Simulation summary

YCo2CP (space group Cmcm, No. 63) by r²SCAN → d ln μ/d ln V of the magnetic moment μ 8.83, bulk modulus 172 GPa
NbP(001)/Pd3Sn(110) interface by r²SCAN+rVV10 → shortest film–substrate distance 2.46 Å
LiCdAlS3 (space group Cm, No. 8) by r²SCAN+SOC → calculated Eg^dir 2.912 eV
cesium hexabromotungstate(IV) (space group Fm-3m, No. 225) by r²SCAN+U+rVV10 → effective mass of electrons 7.20 m_e
anatase (titanium dioxide), Y-Al pair (Y_Ti–Al_Ti) by HSE (remark: the host may rearrange around Al_Ti–Y_Ti(+1); a lower state of Al_Ti–Y_Ti(+1) may be missing; shallow levels aren't counted) → max. stable charge state 1 e
MnIn4(100) surface (space group Im-3m, No. 229) by r²SCAN → work function φ 3.8 eV
In0.6875Al0.25Ga0.0625Sb/In0.9375Al0.0625Sb heterostructure, strained to In0.5625Al0.4375Sb (001) by HSE06 + SOC → conduction-band edge of In0.9375Al0.0625Sb above that of In0.6875Al0.25Ga0.0625Sb -0.162 eV, valence-band edge of In0.6875Al0.25Ga0.0625Sb above that of In0.9375Al0.0625Sb -0.142 eV, calculated energy gap of In0.6875Al0.25Ga0.0625Sb 0.537 eV, calculated energy gap of In0.9375Al0.0625Sb 0.232 eV
La3MgIn2 (space group P-3m1) by r²SCAN → C11 87.5 GPa, C12 31.3 GPa, C13 18.2 GPa, C33 97.2 GPa, C44 19.1 GPa, C14 -13.3 GPa
PtSi2 (space group Fm-3m) by rMS-RPBEl → density of states N(E) averaged over approximately EF ± 0.4 eV 0.293 states/eV per atom
In2B2As3Sb (space group Cm), (010) surface, 9.3 Å film by GGA-PBEsol → surface energy σ 0.4 J m-2
InGa3P2As2 (space group R3m) by r²SCAN+SOC → formation enthalpy -0.4 eV/atom
SnSi3 (space group R-3m, No. 166), at the lattice parameters of GeSi3 by MACE-MPA-0 (machine-learned potential) (remark: without LO-TO splitting) → highest phonon wavenumber at q = 0 (without LO–TO splitting) 512 cm-1